Calculated properties

| Crystal | Space group | Method | Calculated gap of one spin [eV] |
|---|---|---|---|
| Ac2HgIO8 | C2/m | HSE06 | 4.27 |
| AgBa2O6Te | Fm-3m | HSE06 | 2.80 |
| Mn2S4Zn | Fd-3m | HSE06 | 2.10 |
| Eu3O6Ta | R-3 | HSE06 | 5.89 |
| Ag2Cl9CrRb3 | P-3m1 | HSE06 | 2.31 |
| TlMnTc2O8 | C2/m | HSE06 | 2.26 |
| LaMnO4Sr | I4mm | HSE06 | 4.22 |
| C2KO6Sr | C2/c | HSE06 | 7.40 |
| Mn2PdS4 | Fd-3m | HSE06 | 1.38 |
| NaMg(SO4)2 | P-3m1 | HSE06 | 8.02 |
| CrCsO8P2 | P-3 | HSE06 | 3.92 |
| La15Ni8O32 | Cm | HSE06 | 3.97 |
| Nb15MoO41 | C2 | HSE06 | 3.48 |
| AlNi2O4 | Fd-3m | HSE06 | 5.13 |
| Eu2CrSnO6 | Fm-3m | HSE06 | 5.91 |
| Cl9Cu2K3Pu | C2/m | HSE06 | 4.90 |
| cubic perovskite strontium nickelate | - | HSE06 | 2.90 |
| Ba2MnScO6 | Fm-3m | HSE06 | 4.00 |
| EuNNi | P4_2/mmc | HSE06 | 0.95 |
| V4O9 | Pnma | HSE06 | 4.13 |
| F9Na2Rb3Zn | P-3m1 | HSE06 | 9.32 |
| FeNi3O12Y4 | P-1 | HSE06 | 3.69 |
| SrMn4Cm3O12 | Pm | HSE06 | 4.49 |
| C2CdKO6 | C2/c | HSE06 | 6.28 |